Calculated properties

With r²SCAN, we obtain for Cr2Ge (P-3m1) a net magnetization of 0.00 μB per atom.
Calculations on Fe2B7 (Pbam) with r²SCAN yield a net magnetization of 0.00 μB per atom.
Calculations on Mn2SnF8 (C2/m) with r²SCAN+U yield a net magnetization of 0.00 μB per atom.
With r²SCAN, we obtain for K24Ag7FeF48 (P-1) (remark: the magnetic order is undecided) a net magnetization of 0.11 μB per atom.
Calculations on ZnCoSnO4 (Imma) with r²SCAN+U yield a net magnetization of 0.00 μB per atom.
Calculations on V7S12 (C2/m) with r²SCAN+rVV10 yield a net magnetization of 0.00 μB per atom.
With r²SCAN, we obtain for TiNb4 (Fmmm) a net magnetization of 0.00 μB per atom.
Calculations on CuMn2O3 (C2/m) with r²SCAN+U yield a net magnetization of 0.00 μB per atom.
With r²SCAN, we obtain for Mo3O2S4 (Cm) a net magnetization of 0.00 μB per atom.
With r²SCAN, we obtain for LaNbSn2 (Cmcm) a net magnetization of 0.00 μB per atom.
Calculations on Y2AgC (P2_1/m) with r²SCAN yield a net magnetization of 0.18 μB per atom.
Calculations on Ga5GeAs3Te (P1) with r²SCAN+rVV10 yield a net magnetization of 0.00 μB per atom.
Calculations on GdCuO3 (R-3c) with r²SCAN yield a net magnetization of 0.00 μB per atom.
With r²SCAN, we obtain for NaCaBi (P-62m) a net magnetization of 0.00 μB per atom.
Calculations on CrFe5Pt6 (Cmmm) with r²SCAN yield a net magnetization of 1.20 μB per atom.
With PBEsol, we obtain for Mn3PdNi4 (Pmm2) (remark: not the ground state; doubtful) a net magnetization of 0.44 μB per atom.